With GGA-PBEsol, we obtain for tetragonal AlZn2LiSe4 in I-4 a volume of the unit cell (16 atoms) of 358.5 Å³ and a volume per atom of 22.40 Å³.

Calculations on orthorhombic TiCdCu2Se2Te2 in Fmm2 with PET-OMat-S (machine-learned potential) yield a cell volume (Z = 4) of 850.0 Å³.

Calculations on tetragonal Ir5Mg2SiB2 in P4/mbm with GGA-PBEsol yield a volume of the unit cell (20 atoms) of 250.4 Å³.

Calculations on tetragonal PdRuHfSi2 in I-4m2 with revPBE yield a unit cell volume (10 atoms) of 158.0 Å³ and a volume per atom of 15.80 Å³.

With PET-MAD-S 1.6 (machine-learned potential), we obtain for trigonal Ag2AuSb in P-3m1 a cell volume of 79.99 Å³ and a number of atoms in the cell of 4.

Calculations on L-Mg2NF with r2SCAN+rVV10 yield a cell volume of 172.8 Å³ and a number of atoms in the cell of 16.

With rev-vdW-DF2, we obtain for Nb2Pd in Fmmm a cell volume V of 203.1 Å³ and a number of atoms in the cell of 12.

Calculations on tetragonal ordered PbS0.5Se0.5 in I41/amd with PET-OMat-S (machine-learned potential) yield a conventional cell volume of 457.2 Å³, a number of atoms in the cell of 16 and a volume per atom of 28.58 Å³.

Calculations on Au4In3Sn3Sb2 in R3m with HSE yield a conventional cell volume (hexagonal axes, Z = 3) of 902.8 Å³ and a volume per atom of 25.08 Å³.

Calculations on CrMoCl6 in Fdd2 with GGA-PBE yield a unit-cell volume of 1634 Å³, a number of atoms in the cell of 64 and a volume per atom of 25.53 Å³.

Calculations on tetragonal YHF2 in P4/mmm with SevenNet-0 (machine-learned potential) yield a conventional cell volume (4 atoms) of 83.90 Å³ and a volume per atom of 20.98 Å³.

Calculations on monoclinic AuRuY4 in C2/c with r²SCAN yield a volume of the unit cell of 627.6 Å³ and a number of atoms in the cell of 24.

With GGA-PBE, we obtain for orthorhombic AsTaO4 in Pnna a volume of the unit cell of 331.1 Å³ and a number of formula units Z of 4.

With r²SCAN, we obtain for triclinic NbSiO4 in P1 a cell volume V of 985.7 Å³, a number of formula units Z of 12 and a volume per atom of 13.69 Å³.

With GGA-PBEsol, we obtain for trigonal Hf2LaN3 in P-3m1 a volume of the unit cell of 78.48 Å³ and a number of formula units Z of 1.

With r²SCAN, we obtain for rhombohedral Al7P2As2Sb3 in R3m a cell volume V (hexagonal axes, 42 atoms) of 1044 Å³.